Computed values

We ran r2SCAN + SOC on AlTeBr (space group P2_1/c) and found that its spin splitting of the valence band is 0.00 meV, its linear spin-splitting coefficient for holes is 0.00 eV Å, its magnitude of the conduction-band spin splitting is 0.00 meV and its coefficient α of the linear-in-k spin splitting in the conduction band is 0.00 eV Å.

We ran r2SCAN + SOC on boron subphosphide (space group R-3m) and found that its spin splitting of the valence band is 0.00 meV, its linear spin-splitting coefficient for holes is 0.00 eV Å, its magnitude of the conduction-band spin splitting is 0.00 meV and its coefficient α of the linear-in-k spin splitting in the conduction band is 0.00 eV Å.

When BaMgSe2 (space group Cmcm) is calculated with r2SCAN + SOC, the spin splitting of the valence band is 0.00 meV, the linear spin-splitting coefficient for holes is 0.00 eV Å, the magnitude of the conduction-band spin splitting is 0.00 meV and the coefficient α of the linear-in-k spin splitting in the conduction band is 0.00 eV Å.

When lanthanum sulphate (space group R-3c) is calculated with r2SCAN + SOC, the spin splitting of the valence band is 0.00 meV, the linear spin-splitting coefficient for holes is 0.00 eV Å, the magnitude of the conduction-band spin splitting is 0.00 meV and the coefficient α of the linear-in-k spin splitting in the conduction band is 0.00 eV Å.

We ran r2SCAN + SOC on Sb3O4F (space group Cc) and found that its spin splitting of the valence band is 0.00 meV, its magnitude of the conduction-band spin splitting is 84 meV and its coefficient α of the linear-in-k spin splitting in the conduction band is 0.60 eV Å.

When hafnium(IV) selenite (space group P2_1/c) is calculated with r2SCAN + SOC, the spin splitting of the valence band is 0.00 meV, the linear spin-splitting coefficient for holes is 0.00 eV Å, the magnitude of the conduction-band spin splitting is 0.00 meV and the coefficient α of the linear-in-k spin splitting in the conduction band is 0.00 eV Å.

We ran r2SCAN + SOC on CsKTl2Cl8 (space group I-4) and found that its spin splitting of the valence band is 4 meV and its magnitude of the conduction-band spin splitting is 0.00 meV.

We ran r2SCAN + SOC on sodium metaborate (space group R-3c) and found that its spin splitting of the valence band is 0.00 meV, its linear spin-splitting coefficient for holes is 0.00 eV Å, its magnitude of the conduction-band spin splitting is 0.00 meV and its coefficient α of the linear-in-k spin splitting in the conduction band is 0.00 eV Å.

We ran r2SCAN + SOC on K2BaCeSe4 (space group P2/m) and found that its spin splitting of the valence band is 0.00 meV, its linear spin-splitting coefficient for holes is 0.00 eV Å, its magnitude of the conduction-band spin splitting is 0.00 meV and its coefficient α of the linear-in-k spin splitting in the conduction band is 0.00 eV Å.

When C24H22Cl6N6O4Zn (space group C2) is calculated with r2SCAN + SOC, the spin splitting of the valence band is 8 meV and the magnitude of the conduction-band spin splitting is 0.00 meV.

We ran r2SCAN + SOC on CaYGa3O7 (space group Cmm2) and found that its spin splitting of the valence band is 0.00 meV and its magnitude of the conduction-band spin splitting is 0.00 meV.

We ran r2SCAN + SOC on tripotassium sodium disulfate (space group P-3m1) and found that its spin splitting of the valence band is 0.00 meV, its linear spin-splitting coefficient for holes is 0.00 eV Å, its magnitude of the conduction-band spin splitting is 0.00 meV and its coefficient α of the linear-in-k spin splitting in the conduction band is 0.00 eV Å.